Simulation summary

With r²SCAN, we obtain for the (120) surface of Au2InGaTe4 [Pccm] a surface energy of 0.26 J/m².